[GGA-PBEsol] GeC (R-3m), +3% uniaxial strain along [1-100] (remark: doubtful): lattice thermal conductivity parallel to c (300 K) = 106.4 W/m-K
[GGA-PBEsol] cristobalite-type boron phosphate (I-4), at 1.5 GPa (remark: doubtful): lattice thermal conductivity parallel to c (300 K) = 47.54 W/m-K
[GGA-PBEsol] HfSiC2 (P3m1), +1% uniaxial strain along [1-100] (remark: doubtful): lattice thermal conductivity parallel to c (300 K) = 28.61 W/m-K
[GGA-PBEsol] GeSi3 (P3m1), -1.6% biaxial strain in the (0001) plane (remark: doubtful): lattice thermal conductivity parallel to c (300 K) = 40.17 W/m-K [observed: Si0.75Ge0.25 (alloy, amorphous): thermal conductivity = 0.76 W/(m K) (film, differential 3-omega)]